Simulation summary

Q: What does DFT-HSE06 give for BaGeTeO6 in #149 (temperature: 300)?
A: The lattice thermal conductivity in its best direction at 300 K by the Boltzmann equation in HSE06 is 9.91 W/(m K), the mean lattice thermal conductivity with one isotope of each element at 300 K by the Boltzmann equation in HSE06 is 8.17 W/(m K), the share of the heat-carrying phonons' scattering that is by four-phonon collisions at 300 K by the Boltzmann equation in HSE06 is 6.3 %, the free path beyond which half of the heat is carried at 300 K by the Boltzmann equation in HSE06 is 24.5 nm, the lattice thermal conductivity along a at 300 K by the Boltzmann equation in HSE06 is 9.91 W/(m K) and the lattice thermal conductivity along b at 300 K by the Boltzmann equation in HSE06 is 9.91 W/(m K).

Q: What does DFT-HSE06 give for SrAl2O4 in #173 (temperature: 300)?
A: The lattice thermal conductivity in its best direction at 300 K by the Boltzmann equation in HSE06 is 2.10 W/(m K), the mean lattice thermal conductivity with one isotope of each element at 300 K by the Boltzmann equation in HSE06 is 1.70 W/(m K), the share of the heat-carrying phonons' scattering that is by four-phonon collisions at 300 K by the Boltzmann equation in HSE06 is 12.4 %, the free path beyond which half of the heat is carried at 300 K by the Boltzmann equation in HSE06 is 2.9 nm, the lattice thermal conductivity along a at 300 K by the Boltzmann equation in HSE06 is 1.47 W/(m K) and the lattice thermal conductivity along b at 300 K by the Boltzmann equation in HSE06 is 1.47 W/(m K).